{"formula": "C3H4BN2Cl3", "sg": "P-1", "case": "C vacancy, site 2i at 0.3 0.74 0.8", "xc": "HSE06", "transition level above valence band (0/-1) [eV]": 3.65, "transition level below conduction band (0/-1) [eV]": 2.04, "transition level above valence band (-1/-2) [eV]": 5.47, "transition level below conduction band (-1/-2) [eV]": 0.22}
{"formula": "Cs2KIrH6", "sg": "Fm-3m", "xc": "r2SCAN+SOC", "hole mass (harmonic mean over directions) [m_e]": 8.393}
{"formula": "AgBa2Si", "sg": "#160", "case": "(11-20) slab, 9.1 Å film", "xc": "r2SCAN", "density of states within about 0.2 eV of the Fermi level [states/eV per atom]": 0.619}
{"formula": "CsPb2RbSTe2", "sg": "#8", "xc": "LDA", "remark": "doubtful: it includes the strain energy of another functional's geometry", "formation energy [eV per atom]": -0.66}
{"formula": "L21 Co2FeSi", "xc": "r2SCAN", "density [g/cm³]": 7.65, "energy above competing phases [meV/atom]": -44, "cohesive energy [eV/atom]": 5.10, "states at Fermi level [per eV per atom]": 0.17}
{"formula": "InMgSn6", "sg": "#123", "xc": "r2SCAN", "absorption of a small sphere in water (400 to 700 nm) [μm²/μm³]": 4.5, "absorption of a small sphere in water (700 to 1350 nm) [μm²/μm³]": 1.2}
{"formula": "MgFe2I8", "sg": "C2/m", "xc": "r2SCAN+U+rVV10", "mean Bader basin volume (Mg) [Å³]": 6.6, "mean Bader basin volume (Fe) [Å³]": 14.1, "mean Bader basin volume (I) [Å³]": 48.4}
{"formula": "CoF3", "sg": "P4/mbm", "measured": "CoF3 (phase not stated): density 3.88 g/cm³ (hexagonal crystals)", "xc": "r2SCAN+U", "density [g/cm³]": 3.48}
{"formula": "glassy Hf2Si2N2O5", "case": "S dopant on an O site (S(O)), mean over sites", "xc": "HSE06", "remark": "this method failed its lab check in oxides; a learned potential made the glass; only 3 of 6 sites gave a value", "effective correlation energy U (charge +1) [eV]": -0.90}
{"formula": "Sc3Ni2Au", "sg": "P4/mmm", "xc": "r2SCAN", "bulk modulus [GPa]": 116}
{"formula": "TiVC", "sg": "R-3m", "xc": "HSE06", "computed band gap [eV]": 0.00}
{"formula": "AlAuNb", "sg": "#187", "xc": "r2SCAN", "interband ε2 (3 eV)": 10, "interband ε2 (5 eV)": 13}
{"formula": "CuMg2O6W", "sg": "#14", "xc": "HSE06", "sizes of the largest moments within atomic spheres (Cu) [μB]": 0.73}
{"formula": "InRbS2", "sg": "#15", "xc": "r2SCAN+rVV10", "electron mass (at 3° from the normal to the ab plane) [m_e]": 0.38, "electron mass (across that direction) [m_e]": 0.29}
{"formula": "B5CdF3O7", "sg": "#36", "xc": "r2SCAN", "electron density of states mass [m_e]": 1.0, "effective density of conduction states at 300 K [per cm³]": 2.7e+19, "distance to the next conduction band [eV]": 0.62, "hole mass [m_e]": 4.9, "hole density of states mass [m_e]": 4.9, "effective density of valence states at 300 K [per cm³]": 2.7e+20}
{"formula": "F6LiMgNaSr", "sg": "#4", "xc": "r2SCAN", "shear modulus [GPa]": 30, "Young's modulus [GPa]": 79}